compound; symmetry; functional; remark; result
BaLa2FeO6; #148; rSCAN; another spin order may be lower; magnetic moment 4.0 μB per formula unit
CeAgAu; #187; r²SCAN; -; net moment 1.39 μB/formula unit
Ba6GeO2; #12; r2SCAN+rVV10; the magnetic order is undecided; total spin moment per formula unit 0.03 μB
NaCuZrS3; #63; r²SCAN; -; net magnetisation 0.00 μB per formula unit
HfZr3Co4Ni4In4; P-43m; LAK; another spin order may be lower; net moment per formula unit 8.01 μB
Ta2Al4C5; #166; r²SCAN; -; net moment per formula unit 0.00 μB
GaAl2P3; #9; r2SCANh; -; magnetic moment 0.00 μB/formula unit
LiGaB2O5; #2; r²SCAN; -; magnetic moment 0.00 μB/formula unit
Ba2CoO4; #12; r2SCAN+U; -; net magnetic moment 0.00 μB per formula unit
RhSbSe; Pmn21; r²SCAN; -; magnetic moment per formula unit 0.00 μB
Mg2VPN4; #42; GGA-PBEsol; -; magnetic moment 0.00 μB per formula unit
Co2Fe3; #12; GGA-PBEsol; another spin order may be lower; total magnetic moment per formula unit 11.12 μB